1. Ba2 H1 O3 V1 in #71, at p = 6 GPa: HSE06 longest distance from V to its first shell of neighbours 1.978 Å, change in volume -5.208 %